Calculated properties

Within vdW-DF3-opt1, Ta2VNi (space group P4/mmm, no. 123) is found to have a lowest zone-center optical phonon frequency (negative if imaginary) of 99.36 1/cm.

Ti6O (space group P-31m) (-1% uniaxial strain along [11-20]) was studied in PBEsol, where its lowest zone-center optical phonon frequency (negative if imaginary) equals 143.3 1/cm.

LiCdGaTe3 (space group Cm, no. 8) was studied in PBEsol, where its lowest zone-center optical phonon frequency (negative if imaginary) equals 33.68 1/cm.

KCdClBr2 (space group P21/m) (on the lattice of RbCdClBr2) was studied in r2SCAN+D3(BJ)-ATM, where its lowest zone-center optical phonon frequency (negative if imaginary) equals 40.80 1/cm, its average ε_∞ equals 3.025 and its isotropically averaged refractive index n(λ → ∞) equals 1.739.